Computed values

DFT (PBEsol) predicts that anti-CdCl2-type cesium oxide (at 4.5 GPa) has a computed band gap Eg of 1.97 eV. Experiment gives Cs2O (R-3m) at ambient pressure a band gap of 2.0 eV.
LDA+U predicts that a (11-20)-oriented surface of MnZnOTe [#156] (7.8 Å film) has a highest spin moment of any atom of 4.489 Bohr magnetons.